Au2BiTe (space group #166)
functional: r2SCAN+rVV10
energy above hull: 114 meV/atom
cohesive energy: 3.17 eV/atom
states at Fermi level: 0.49 per eV per atom
unenhanced Sommerfeld coefficient: 4.64 mJ/(mol K²)
density: 12.45 g/cm³
formation energy with spin-orbit coupling: 0.031 eV/atom

Si0.56B0.25Ge0.1Li0.09Ox glass
functional: r2SCAN+rVV10
remark: a learned potential made the glass
vibrational entropy at 300 K: 1.74 k_B per atom
zero-point energy: 106 meV/atom

Sc4CoCu2Ga (space group #166), +2.4% biaxial strain in the (10-10) plane
functional: PBEsol+DMFT
electronic heat capacity coefficient γ: 11.912 mJ/(mol K²)

orthorhombic NdBO3
functional: r2SCAN, quasi-harmonic to first order, at constant pressure, with the electrons' part, if any
heat capacity at constant pressure at 300 K by r2SCAN: 84.5 J/(mol K)

LaPtGa2Ge (space group #107)
functional: r²SCAN
energy above hull: 0.0 meV/atom
cohesive energy: 4.77 eV/atom
states at Fermi level: 0.27 per eV per atom
unenhanced Sommerfeld coefficient: 3.15 mJ/(mol K²)
density: 9.00 g/cm³
formation energy with spin-orbit coupling: -0.925 eV/atom

Ta2Ga3Al (space group #12)
functional: r²SCAN
energy above hull: 120 meV/atom
cohesive energy: 4.85 eV/atom
states at Fermi level: 0.29 per eV per atom
unenhanced Sommerfeld coefficient: 4.08 mJ/(mol K²)
density: 9.71 g/cm³
formation energy with spin-orbit coupling: -0.184 eV/atom

Mg3BiSb (space group #11)
functional: r2SCAN+rVV10
isochoric heat capacity (50 K): 44.0 J/(mol K)
isochoric heat capacity (100 K): 82.5 J/(mol K)
isochoric heat capacity (200 K): 110.5 J/(mol K)
isochoric heat capacity (298 K): 118.0 J/(mol K)
isochoric heat capacity (600 K): 123.0 J/(mol K)
isochoric heat capacity (1000 K): 124.0 J/(mol K)

MgGe2 (space group R-3m)
functional: PET-OMAD-S (machine-learned potential)
entropy at 298.15 K: 106.41 J/(mol K)